First-principles data

| Formula | Symmetry | Functional | Rigidity modulus [GPa] | Modulus of elasticity [GPa] | expt. |
|---|---|---|---|---|---|
| CoNiAl2 | P4/mmm | r²SCAN | 110 | 274 | - |
| C49 ZrSi2 | - | r²SCAN | 101 | 240 | Young's modulus = 270 GPa (orthorhombic) |
| NaGeSbO5 | C2/c | r²SCAN | 53 | 137 | - |
| LaAgAu | I4mm | r²SCAN | 9 | 26 | - |